Simulation summary

Compound & Space group & Theory & Result \\
\hline
In & R-3m, rhombohedral & DFT (PBEsol) & unit-cell volume (hexagonal axes) 78.05 Å³; number of atoms in the cell 3 \\
NaSr15Ir8Ta8O48 & I-4 & r2SCAN meta-GGA & unit cell volume 2010 Å³; number of atoms in the cell 160; volume per atom 12.56 Å³ \\
ZnSb2 & P21/c, monoclinic & HSE06 hybrid DFT & unit cell volume (Z = 8) 752.8 Å³ \\
FeCoSi & F-43m, cubic & r2SCAN meta-GGA & unit cell volume (12 atoms) 153.1 Å³ \\